Calculated properties

Crystal & Space group & System & Functional & C-site substitutional solution enthalpy of N [eV] & ΔH$_{sol}$(N on C site) at saturation [eV] & N_C defect relaxation volume ΔV$_{rel}$ [Å3] \\
\hline
Zr$_4$AlC$_2$ & Cmcm, #63 & N in dilute solid solution & PBEsol & -3.87 & 0.11 & -2.8 \\